Computed values

DFT (r2SCAN) gives Sr2GaNbO6 [I4/m] a ΔH_f of -2.98 eV per atom.
DFT (r2SCAN) gives Pd2Ca3Ge3 [Cmcm] a ΔH_f of -0.78 eV per atom.
r2SCAN+rVV10 predicts that C6H6N2O8U [Pc] has a ΔH_f of -1.05 eV per atom.
DFT (r2SCAN) gives a disordered solid solution of Nb3Te0.5Ga0.5 [Pm-3n] a ΔH_f of -0.25 eV per atom.